Simulation summary

compound  space group  case  theory  remark  result
DyPo  Fm-3m  -  r2SCAN+rVV10  -  average QTAIM charge of Dy 1.47 e; average QTAIM charge of Po -1.47 e
FrLiS  P4/nmm  -  DFT-HSE06  -  theoretical VBM–CBM gap 3.24 eV
K4Np3ZrS8  R-3m  -  r2SCAN+rVV10  -  cell volume per atom 25.7 Å^3/atom
C6H12Br2N4NiO2  P21/c, #14  -  r2SCAN+rVV10 shifted to the HSE06 gap  -  static index of refraction (electronic only) 1.66; high-frequency dielectric constant 2.77; index of refraction at 589 nm 1.69; long-wavelength birefringence 0.059; birefringence Δn at 589 nm 0.063; Abbe value 45
CsGdO2  P63/mmc, #194  -  DFT-r2SCAN  -  electron effective mass 0.51 m_0
C8H8CuN4NaO2Se4  P21/c, #14  -  r2SCAN+rVV10 shifted to the HSE06 gap  -  theoretical E_onset − Eg 0.24 eV; lowest photon energy with direct absorption coefficient α_dir ≥ 10 μm⁻¹ 2.80 eV; absorption coefficient at 589 nm from direct transitions 1.7 per μm; η_max of an ideal 0.5 μm thick solar cell (direct transitions only) 24.5 %
Ca3SiO  Pnma  N on Si's site  r2SCAN with HSE06 band edges  -  (1+/0) CTL above the VBM 0.43 eV; (1+/0) CTL below the CBM 0.19 eV
Ba2Cu3F10  C2/m, #12  -  DFT-r2SCAN  -  ρ_calc 5.34 g/cc
AmKS4Si  P21, #4  -  DFT-HSE06  -  theoretical VBM–CBM gap 2.11 eV
ordered W0.875Mo0.125Se2  P-6m2, #187  -  DFT-r2SCAN  -  fixed-lattice dE_VBM/dT at 300 K 0.01 meV/K; VBM ZPR (fixed lattice) 3 meV; valence band edge shift at 300 K (fixed lattice) 5 meV
Ba2BiInO  P21/m, #11  T/K = 300  r2SCAN+rVV10  -  intragrain lattice thermal conductivity along a for a grain size of 100 nm 1.2 W/mK; b-axis κph within one 100 nm crystallite 1.9 W/mK; lattice thermal conductivity along the c axis within a single 100 nm grain 0.91 W/mK
BiInO8Ta2  P-1, #2  -  DFT-r2SCAN  -  number of electrons in occupied 6s states per Bi atom 1.8; normalized first moment of the occupied Bi 6s projected density of states about the VBM -7.59 eV; number of electrons in occupied 6p states per Bi atom 1.2; normalized first moment of the occupied Bi 6p projected density of states about the VBM -3.64 eV; number of electrons in occupied 5s states per In atom 0.5; normalized first moment of the occupied In 5s projected density of states about the VBM -5.21 eV
CdCsGdTe3  Cmcm, #63  -  r2SCAN+rVV10  -  modulus of the Gd atomic spin moment with SO coupling 6.99 Bohr magnetons
BaGeIr2P  I4mm, #107  -  DFT-r2SCAN  -  imaginary part of the dielectric constant due to interband transitions at 3 eV 10; imaginary part of the dielectric constant due to interband transitions at 5 eV 8.1
ordered Cd0.8Zn0.2Se0.4Te0.6  R3m, #160  -  SG4  without LO-TO splitting  highest phonon wavenumber at q = 0 (without LO–TO splitting) 194 cm^-1
chalcopyrite BeGeN2  -  -  DFT-PBEsol  doubtful  electron effective mass 0.37 m_0